Computed values

Formula; Space group; Theory; Result
Nb2WSi3C6; P3m1, no. 156; GGA-PBEsol; calculated electronic band gap 0.0 eV
Si0.09375Ge0.90625/Si0.40625Ge0.59375 on Ge(001); -; HSE06 + spin-orbit coupling; "conduction band offset (Si0.40625Ge0.59375 relative to Si0.09375Ge0.90625) -0.245 eV; valence band offset (Si0.09375Ge0.90625 relative to Si0.40625Ge0.59375) 0.178 eV; calculated bandgap of Si0.09375Ge0.90625 0.776 eV; calculated bandgap of Si0.40625Ge0.59375 0.710 eV"
Pd3CuGa2; Ibam, no. 72; r²SCAN; "hyperbolic spectral bandwidth Δ(ħω) 0.00 eV; average interband dielectric loss factor ε″ over the 800–2500 nm band 19"
AgCd3InS5; P1, no. 1; r2SCAN+rVV10; "volumetric mass density 4.83 g cm⁻³; energy above the convex hull of competing phases 8 meV per atom; atomization energy per atom 3.21 eV atom⁻¹"